Calculated properties

Q: What does SevenNet-l3i5+D3(BJ) (machine-learned potential) give for Lu$_{3}$ScC$_{2}$Cl$_{4}$ in Pm, #6?
A: The unit cell volume is 197.3 Å³ and the number of atoms in the cell is 10.

Q: What does rev-vdW-DF2 give for TiTe$_{4}$ in P4/mcc, #124?
A: The cell volume V (Z = 2) is 285.9 Å³.

Task: estimate the r²SCAN result for Ti2CuGa in Fm-3m.
Answer: unit cell volume 237.9 Å³ and number of formula units Z 4

Task: estimate the r²SCAN result for La$_{2}$Ir$_{2}$I in P$\bar{6}$m2, #187.
Answer: conventional cell volume 145.2 Å³ and number of atoms in the cell 5

Q: What does GGA-PBEsol give for CdSe in R3m, #160?
A: The unit-cell volume (hexagonal axes, 30 atoms) is 844.0 Å³.

Task: estimate the GGA-PBEsol result for Li$_{2}$AgSb in F$\bar{4}$3m, #216.
Answer: unit cell volume 281.1 Å³ and number of formula units Z 4

Q: What does GGA-PBEsol give for CoIr$_{2}$PdGe$_{4}$ in Pm, #6?
A: The unit cell volume is 118.9 Å³ and the number of formula units Z is 1.

Task: estimate the EAM (force field) result for PdAu$_{2}$ in C2/m, #12.
Answer: unit cell volume (Z = 4) 194.5 Å³

Q: What does PET-MAD-S 1.6 (machine-learned potential) give for MgZnSn in P6$_{3}$mc, #186?
A: The unit cell volume (6 atoms) is 126.2 Å³ and the volume per atom is 21.03 Å³.

Q: What does GGA-PBEsol give for stannite Cu2CdSnSe4 in I-42m?
A: The volume of the unit cell is 385.3 Å³ and the number of atoms in the cell is 16.

Q: What does GGA-PBE give for In$_{5}$BN$_{3}$P$_{3}$ in Cm, #8?
A: The cell volume is 455.7 Å³ and the number of formula units Z is 2.

Q: What does r2SCAN+rVV10 give for Ra$_{4}$AcSbPo$_{4}$ in I4/mmm, #139?
A: The volume of the conventional unit cell is 941.0 Å³ and the number of formula units Z is 2.

Task: estimate the GGA-PBE result for monoclinic SmPO$_{4}$.
Answer: unit cell volume 293.8 Å³ and number of formula units Z 4

Task: estimate the SevenNet-0 (machine-learned potential) result for Sc$_{5}$S$_{2}$ in C2/c, #15.
Answer: volume of the conventional unit cell (28 atoms) 547.1 Å³

Q: What does HSE03 give for KNa$_{2}$TlCl$_{4}$ in P2/m, #10?
A: The unit cell volume is 221.3 Å³ and the number of atoms in the cell is 8.

Task: estimate the r²SCAN result for ScPt2Sn in Fm-3m.
Answer: cell volume (16 atoms) 284.6 Å³

Task: estimate the AM05 result for MgNbRh$_{2}$ in Fm$\bar{3}$m, #225.
Answer: unit cell volume 241.8 Å³, number of atoms in the cell 16 and volume per atom 15.11 Å³

Q: What does GGA-PBE give for zinc-blende CdTe in F-43m?
A: The unit-cell volume is 290.3 Å³, the number of formula units Z is 4 and the volume per atom is 36.29 Å³.

Task: estimate the GGA-PBEsol result for Pb$_{3}$Hg$_{3}$Se$_{2}$Te$_{4}$ in P3m1, #156.
Answer: conventional cell volume (12 atoms) 452.9 Å³

Q: What does r²SCAN give for LuV$_{2}$ in P6/mmm, #191?
A: The volume of the conventional unit cell (3 atoms) is 52.96 Å³ and the volume per atom is 17.65 Å³.

Task: estimate the LDA result for Cu in Fm$\bar{3}$m, #225.
Answer: volume of the conventional unit cell 43.57 Å³ and number of atoms in the cell 4

Q: What does PET-OMat-S (machine-learned potential) give for LaRu$_{2}$Si$_{2}$ in I4/mmm, #139?
A: The volume of the conventional unit cell (10 atoms) is 179.6 Å³.

Task: estimate the GGA-PBEsol result for RaIrPtO$_{6}$ in P312, #149.
Answer: unit cell volume 139.7 Å³ and number of atoms in the cell 9

Q: What does GGA-PBEsol give for PtSnO$_{2}$ in R$\bar{3}$m, #166?
A: The unit cell volume (hexagonal axes) is 174.1 Å³ and the number of formula units Z is 3.